Task: estimate the G₀W₀@r2SCAN result for M'-type LuTaO₄.
Answer: excess of the least direct gap over the band gap by G0W0 from r2SCAN 0.36 eV

Task: estimate the G₀W₀@r2SCAN result for Rb₂SiAs₂ (Ibam).
Answer: excess of the least direct gap over the band gap by G0W0 from r2SCAN 0.39 eV